{"formula": "AlSiSe", "sg": "R-3m", "xc": "r²SCAN", "cell volume (hexagonal axes) [Å³]": 434.3, "number of atoms in the cell": 18}
{"formula": "monoclinic ScYRb₂Se₃S", "sg": "Pm", "xc": "SevenNet-0 (machine-learned potential)", "cell volume V (8 atoms) [Å³]": 231.9}
{"formula": "rhombohedral InPd₄Mn₂As", "sg": "R3̄m", "xc": "MACE-MPA-0 (machine-learned potential)", "unit cell volume (hexagonal axes) [Å³]": 383.8, "number of atoms in the cell": 24}
{"formula": "cubic PbCs₂Br₆", "sg": "Fm3̄m", "xc": "HSEsol", "conventional cell volume [Å³]": 1296, "number of atoms in the cell": 36, "volume per atom [Å³]": 36.00}
{"formula": "ZrInTe", "sg": "I4/mmm", "xc": "r²SCAN", "unit cell volume [Å³]": 290.4, "number of formula units Z": 4, "volume per atom [Å³]": 24.20}
{"formula": "Al3PAsSb", "sg": "P3m1", "xc": "PET-OMAD-S (machine-learned potential)", "conventional cell volume (Z = 1) [Å³]": 143.5}
{"formula": "orthorhombic AuRb₃I₂", "sg": "Immm", "xc": "GGA-PBEsol", "unit cell volume [Å³]": 553.7, "number of formula units Z": 2, "volume per atom [Å³]": 46.14}
{"formula": "tetragonal Tl₄Pt₃IrSr₂", "sg": "P4̄m2", "xc": "PET-OMAD-S (machine-learned potential)", "cell volume (Z = 1) [Å³]": 232.8}